Computed values

ottemannite Sn2S3 by PBE -> unit cell volume 510.4 Å³, number of atoms in the cell 20, volume per atom 25.52 Å³